First-principles data

r2SCAN+rVV10 with HSE06 band edges run on bilayer with platinum diselenide on top of lead iodide (remark: this method failed a lab check: barrier for holes) finished: valence band offset Ev(PbI₂) − Ev(PtSe₂) = -0.975 eV
r2SCAN+rVV10 with HSE06 band edges run on bilayer with MoSSe on top of hafnium disulfide (remark: this method failed a lab check: barrier for holes) finished: valence band offset Ev(HfS₂) − Ev(MoSSe) = -1.26 eV
r2SCAN+rVV10 with HSE06 band edges run on bilayer with MoSSe on top of molybdenum diselenide (remark: this method failed a lab check: barrier for holes) finished: valence band offset Ev(MoSe₂) − Ev(MoSSe) = -0.031 eV